DFT results

B3Co4 in C2/c; r²SCAN; magnetic moment: 0.00 μB per atom
Ba3O7Ti2 in I4/mmm; HSE; magnetic moment: 0.00 μB per atom